Calculated properties

r²SCAN predicts that Nb2RuZn3 (space group P63/mmc) has an interband contribution to ε2 at 3 eV of 18 and an interband contribution to ε2 at 5 eV of 6.3.